{"formula": "SnPt3S8", "sg": "C2/m", "xc": "r²SCAN+D3(BJ)", "average distance from the S site to its 3 nearest neighbors [Å]": 2.431}